First-principles data

Cs4RuO4 (C2/m, No. 12), (010) face, film thickness 13.2 Å by DFT (r2SCAN) → maximum local spin moment 1.124 μB
Na3VH6 (P21/c), (011) surface by r2SCAN+rVV10 (remark: perhaps lowered by a distortion) → specific surface energy 0.45 J/m²
silicon(IV) oxide (SiO2) (Cc, No. 9), V_O center, Wyckoff site 4a, (x, y, z) = (0.44, 0.44, 0.02), atomic chemical potentials minimizing the defect formation energy by r2SCAN with HSE06 band edges (remark: further charges may be stable; From another starting structure this defect rearranged the whole cell, so a lower form exists, its energies are upper limits, and its levels may be wrong) → defect formation energy at the valence band maximum (q = +1) -0.43 eV, defect formation energy at the valence band maximum (q = 0) 0.96 eV
BAs(110) with a Pd overlayer by DFT (r2SCAN) → interfacial energy -0.542 J/m²
Ba3CmSe7 (Imm2, No. 44) by r2SCAN+rVV10 → average net Bader charge per Ba atom 1.44 e, Bader partial charge averaged over Cm sites 1.77 e, average net Bader charge per Se atom -0.87 e
CsTlTiSe3 (C2/m, No. 12) by hybrid DFT (HSE06) → theoretical band gap Eg 2.18 eV
Sr2ScSbO6 (C2/m, No. 12) by hybrid DFT (HSE06) → theoretical band gap Eg 5.61 eV
a-Si0.94Ca0.06O0.74N0.8 by r2SCAN+rVV10 (remark: a learned potential made the glass; this method failed its lab check; its conductivities tend to be low) → AF thermal conductivity at 300 K 1.15 W m⁻¹ K⁻¹, thermal diffusivity (300 K) 0.580 mm²/s
MnPd4Cu3 (P4/mmm, No. 123) by DFT (r2SCAN) → logarithmic derivative of the magnetic moment with respect to volume 0.27, inverse volume compressibility 163 GPa
Ba3Al3P5 (R-3c) by r2SCAN and r2SCAN+rVV10 → maximum polar-mode LO frequency ωLO 464 1/cm
Cu2SbTeSe2 (Imm2, No. 44), (100) face by DFT (r2SCAN) → specific surface energy 0.12 J/m²
K4NaCl5 (R-3m) by hybrid DFT (HSE06) → theoretical band gap Eg 6.52 eV
Ba2Pd5Sb (I4mm) by DFT (r2SCAN) → average net Bader charge per Ba atom 1.31 e, average net Bader charge per Pd atom -0.53 e, average net Bader charge per Sb atom 0.06 e
MgAtBr (C2/m, No. 12) by r2SCAN+rVV10 → E_form -1.32 eV atom⁻¹
a-N30Si70 (ρ = 2.268 g/cm³) by r2SCAN+rVV10 (remark: a learned potential made the glass; this method failed its lab check; its conductivities tend to be low) → AF thermal conductivity at 300 K 0.734 W m⁻¹ K⁻¹, thermal diffusivity (300 K) 0.444 mm²/s
SmMnSi2 (Cmcm, No. 63) by DFT (r2SCAN) → plasma frequency 1.90 eV, Fermi velocity vF (rms) 2.98 ×10⁵ m/s, bulk resistivity × electron mean free path 43.3 ×10⁻¹⁶ Ω m², lowest plasma frequency ωp 1.61 eV, maximum plasma frequency 2.25 eV, resistivity scaling figure of merit ρλ for the best axis 31.1 ×10⁻¹⁶ Ω m²
thallium(I) orthoborate (Tl3BO3) (P63/m, No. 176) by DFT (r2SCAN) → Tl root mean square displacement (1D RMSD) at 298 K 0.152 angstrom, B root mean square displacement (1D RMSD) at 298 K 0.123 angstrom, O root mean square displacement (1D RMSD) at 298 K 0.156 angstrom
Mg8Rh2Zn (C2/m) by DFT (r2SCAN) → imaginary part of the dielectric constant due to interband transitions at 0.5 eV 79, imaginary part of the dielectric constant due to interband transitions at 0.75 eV 68, imaginary part of the dielectric constant due to interband transitions at 1 eV 37, imaginary part of the dielectric constant due to interband transitions at 1.25 eV 33, imaginary part of the dielectric constant due to interband transitions at 1.5 eV 27, imaginary part of the dielectric constant due to interband transitions at 2 eV 23
Ge2SeTe (Pmn21), +1.2% biaxial strain in the (010) plane by GW (G0W0 from HSE06) → theoretical minimum vertical band gap 1.130 eV
Ba8CuIn2 (C2/m, No. 12) by DFT (r2SCAN) → E_form -0.22 eV atom⁻¹
W6TeBr3Cl7 (R32, No. 155) by r2SCAN+rVV10 → E_form -0.72 eV atom⁻¹
LaY2Sb (Cmcm) by r2SCAN+rVV10 → magnetic moment at the La site 0.23 μB
RbTlGa2Cl8 (R-3, No. 148) by r2SCAN+rVV10 → formation energy relative to the convex hull 5 meV per atom, cohesion energy 3.25 eV atom⁻¹, ρ 3.39 g cm⁻³, ΔHf (incl. SOC) -1.584 eV atom⁻¹
MnVO4 (Cmcm) by r2SCAN+U shifted to the HSE06 gap → theoretical absorption edge offset above Eg 1.07 eV, direct optical absorption onset E_onset at 10 μm⁻¹ 3.65 eV, linear absorption coefficient (direct transitions, 589 nm) 0.26 per μm, ideal solar cell efficiency for a 0.5 μm thick absorber with direct absorption only 9.6 %